Computed values

At the r²SCAN+rVV10 level, Tb2Te3 (Fddd) shows a volume of the conventional unit cell (Z = 16) of 2778 Å³.
According to PET-OMat-S (machine-learned potential), Ag8Mg4CaSr (P4/mmm, no. 123) has a volume of the conventional unit cell of 299.6 Å³ and a number of formula units Z of 1.
At the r2SCAN meta-GGA level, Li2TlSn (Fm-3m) shows a volume of the conventional unit cell of 325.8 Å³, a number of atoms in the cell of 16 and a volume per atom of 20.36 Å³.
At the Tersoff (force field) level, SiGe7 (P-43m, no. 215) shows a volume of the conventional unit cell of 178.2 Å³, a number of formula units Z of 1 and a volume per atom of 22.28 Å³.
At the MACE-MPA-0 (machine-learned potential) level, rock-salt NaF shows a volume of the conventional unit cell (8 atoms) of 106.6 Å³.
According to r²SCAN+SOC, W2Ru3Cu3 (Amm2) has a volume of the conventional unit cell of 213.9 Å³, a number of atoms in the cell of 16 and a volume per atom of 13.37 Å³.
According to OFR2, B2 LuIr (Pm-3m) has a volume of the conventional unit cell of 36.56 Å³ and a number of atoms in the cell of 2.
At the r2SCAN meta-GGA level, Th2CoAu (P21/m) shows a volume of the conventional unit cell (8 atoms) of 190.1 Å³.